DFT results

When Fe2Ca2LiN3 (C2/c) is calculated with DFT (r2SCAN), the electric field gradient V_zz at Li is -0.44 ×10²¹ V/m², the EFG asymmetry (Li) is 0.01, the Li NQCC (absolute value) is 0.428 MHz, the maximum lithium nuclear quadrupole resonance (NQR) frequency is 0.214 MHz, the electric field gradient V_zz at Ca is 2.27 ×10²¹ V/m² and the EFG asymmetry (Ca) is 0.92. When CrB-type NiB is calculated with DFT (r2SCAN), the electric field gradient V_zz at Ni is 3.86 ×10²¹ V/m², the EFG asymmetry (Ni) is 0.07, the Ni NQCC (absolute value) is 15.1 MHz, the maximum nickel nuclear quadrupole resonance (NQR) frequency is 7.56 MHz, the electric field gradient V_zz at B is 0.52 ×10²¹ V/m² and the EFG asymmetry (B) is 0.64. When CsAgCu2Cl4 (I222) is calculated with r2SCAN+rVV10, the electric field gradient V_zz at Cu is -8.09 ×10²¹ V/m², the EFG asymmetry (Cu) is 0.11, the Cu NQCC (absolute value) is 43.1 MHz, the maximum copper nuclear quadrupole resonance (NQR) frequency is 21.6 MHz, the electric field gradient V_zz at Cl is -7.94 ×10²¹ V/m² and the EFG asymmetry (Cl) is 0.96. When AlZn3Ca2 (Cm) is calculated with DFT (r2SCAN), the electric field gradient V_zz at Al is 1.22 ×10²¹ V/m², the EFG asymmetry (Al) is 0.23, the Al NQCC (absolute value) is 4.33 MHz and the maximum aluminum nuclear quadrupole resonance (NQR) frequency is 1.28 MHz. When CrAl2S4 (Imma) is calculated with DFT (r2SCAN), the electric field gradient V_zz at Cr is -4.57 ×10²¹ V/m², the EFG asymmetry (Cr) is 0.26, the Cr NQCC (absolute value) is 16.6 MHz and the maximum chromium nuclear quadrupole resonance (NQR) frequency is 8.38 MHz. We ran r2SCAN+U on W2Gd2O7 (I4_1/a) and found that its electric field gradient V_zz at Gd is -20.9 ×10²¹ V/m², its EFG asymmetry (Gd) is 0.70, its Gd NQCC (absolute value) is 640 MHz, its maximum gadolinium nuclear quadrupole resonance (NQR) frequency is 345 MHz, its electric field gradient V_zz at W is 23.9 ×10²¹ V/m² and its EFG asymmetry (W) is 0.61. When Al3Cu2Sr (Cmcm) is calculated with DFT (r2SCAN), the electric field gradient V_zz at Sr is -3.10 ×10²¹ V/m², the EFG asymmetry (Sr) is 0.73, the Sr NQCC (absolute value) is 22.9 MHz, the maximum strontium nuclear quadrupole resonance (NQR) frequency is 3.64 MHz, the electric field gradient V_zz at Cu is -1.89 ×10²¹ V/m² and the EFG asymmetry (Cu) is 0.47. When VSnMgF6 (P-31c) is calculated with r2SCAN+U, the electric field gradient V_zz at Mg is 0.36 ×10²¹ V/m², the EFG asymmetry (Mg) is 0.00, the Mg NQCC (absolute value) is 1.75 MHz, the maximum magnesium nuclear quadrupole resonance (NQR) frequency is 0.525 MHz, the electric field gradient V_zz at Sn is -1.73 ×10²¹ V/m² and the EFG asymmetry (Sn) is 0.00. When RhZrY (P-62m) is calculated with DFT (r2SCAN), the electric field gradient V_zz at Y is 3.21 ×10²¹ V/m², the EFG asymmetry (Y) is 0.37, the electric field gradient V_zz at Zr is 2.01 ×10²¹ V/m², the EFG asymmetry (Zr) is 0.57, the Zr NQCC (absolute value) is 8.54 MHz and the maximum zirconium nuclear quadrupole resonance (NQR) frequency is 2.43 MHz. When Ba2GeIr3O12 (R-3m) is calculated with DFT (r2SCAN), the electric field gradient V_zz at Ba is -0.82 ×10²¹ V/m², the EFG asymmetry (Ba) is 0.00, the Ba NQCC (absolute value) is 4.67 MHz and the maximum barium nuclear quadrupole resonance (NQR) frequency is 2.33 MHz. We ran DFT (r2SCAN) on CuIr5Sc6 (Immm) and found that its electric field gradient V_zz at Cu is 0.85 ×10²¹ V/m², its EFG asymmetry (Cu) is 0.02, its Cu NQCC (absolute value) is 4.54 MHz and its maximum copper nuclear quadrupole resonance (NQR) frequency is 2.27 MHz. We ran DFT (r2SCAN) on Pt2FeW (Pmmm) and found that its electric field gradient V_zz at Fe is -6.20 ×10²¹ V/m² and its EFG asymmetry (Fe) is 0.70. We ran r2SCAN+U on BaMnTeO6 (P312) and found that its electric field gradient V_zz at Ba is -15.5 ×10²¹ V/m², its EFG asymmetry (Ba) is 0.00, its Ba NQCC (absolute value) is 88.6 MHz, its maximum barium nuclear quadrupole resonance (NQR) frequency is 44.3 MHz, its electric field gradient V_zz at Mn is 1.06 ×10²¹ V/m² and its EFG asymmetry (Mn) is 0.01. When RhTb7Br12 (R-3) is calculated with r2SCAN+rVV10, the electric field gradient V_zz at Rh is 1.13 ×10²¹ V/m² and the EFG asymmetry (Rh) is 0.00. When SnCrF5 (Immm) is calculated with r2SCAN+U, the electric field gradient V_zz at Cr is -4.03 ×10²¹ V/m², the EFG asymmetry (Cr) is 0.80, the Cr NQCC (absolute value) is 14.6 MHz, the maximum chromium nuclear quadrupole resonance (NQR) frequency is 8.04 MHz, the electric field gradient V_zz at Sn is -6.28 ×10²¹ V/m² and the EFG asymmetry (Sn) is 0.98. We ran r2SCAN+rVV10 on CaTlNaCl4 (Imma) and found that its electric field gradient V_zz at Na is -0.71 ×10²¹ V/m², its EFG asymmetry (Na) is 0.90, its Na NQCC (absolute value) is 1.79 MHz, its maximum sodium nuclear quadrupole resonance (NQR) frequency is 1.01 MHz, its electric field gradient V_zz at Tl is 3.68 ×10²¹ V/m² and its EFG asymmetry (Tl) is 0.40. When Cu2CeNaCl8 (P-1) is calculated with r2SCAN+U, the electric field gradient V_zz at Na is -0.50 ×10²¹ V/m², the EFG asymmetry (Na) is 0.63, the Na NQCC (absolute value) is 1.26 MHz, the maximum sodium nuclear quadrupole resonance (NQR) frequency is 0.671 MHz, the electric field gradient V_zz at Cu is -9.65 ×10²¹ V/m² and the EFG asymmetry (Cu) is 0.29. When Ga2Cu3La (Cmmm) is calculated with DFT (r2SCAN), the electric field gradient V_zz at La is 3.09 ×10²¹ V/m², the EFG asymmetry (La) is 0.96, the La NQCC (absolute value) is 15.4 MHz, the maximum lanthanum nuclear quadrupole resonance (NQR) frequency is 2.97 MHz, the electric field gradient V_zz at Ga is 3.68 ×10²¹ V/m² and the EFG asymmetry (Ga) is 0.15. We ran DFT (r2SCAN) on Y2BiSbO8 (Cmmm) and found that its electric field gradient V_zz at Y is 4.18 ×10²¹ V/m², its EFG asymmetry (Y) is 0.16, its electric field gradient V_zz at Bi is 38.5 ×10²¹ V/m², its EFG asymmetry (Bi) is 0.93, its Bi NQCC (absolute value) is 393 MHz and its maximum bismuth nuclear quadrupole resonance (NQR) frequency is 60.6 MHz. When Al4Ru3Fe (I4/mmm) is calculated with DFT (r2SCAN), the electric field gradient V_zz at Fe is 5.00 ×10²¹ V/m², the EFG asymmetry (Fe) is 0.11, the electric field gradient V_zz at Al is 0.25 ×10²¹ V/m², the EFG asymmetry (Al) is 0.65, the Al NQCC (absolute value) is 0.893 MHz and the maximum aluminum nuclear quadrupole resonance (NQR) frequency is 0.250 MHz. When Al4Au2YSi (P4/nmm) is calculated with DFT (r2SCAN), the electric field gradient V_zz at Y is 5.21 ×10²¹ V/m², the EFG asymmetry (Y) is 0.00, the electric field gradient V_zz at Al is 1.26 ×10²¹ V/m², the EFG asymmetry (Al) is 0.37, the Al NQCC (absolute value) is 4.47 MHz and the maximum aluminum nuclear quadrupole resonance (NQR) frequency is 1.31 MHz. We ran r2SCAN+U on V3SrO8 (C2/m) and found that its electric field gradient V_zz at Sr is -8.73 ×10²¹ V/m², its EFG asymmetry (Sr) is 0.46, its Sr NQCC (absolute value) is 64.4 MHz and its maximum strontium nuclear quadrupole resonance (NQR) frequency is 10.5 MHz. We ran r2SCAN+rVV10 on LaHP2O7·3H2O (Aea2) and found that its electric field gradient V_zz at La is 6.55 ×10²¹ V/m², its EFG asymmetry (La) is 0.37, its La NQCC (absolute value) is 32.6 MHz and its maximum lanthanum nuclear quadrupole resonance (NQR) frequency is 6.89 MHz. We ran r2SCAN+rVV10 on UNBr (P4/nmm) and found that its electric field gradient V_zz at N is 0.45 ×10²¹ V/m², its EFG asymmetry (N) is 0.19, its N NQCC (absolute value) is 0.224 MHz, its maximum nitrogen nuclear quadrupole resonance (NQR) frequency is 0.178 MHz, its electric field gradient V_zz at Br is -4.14 ×10²¹ V/m² and its EFG asymmetry (Br) is 0.00.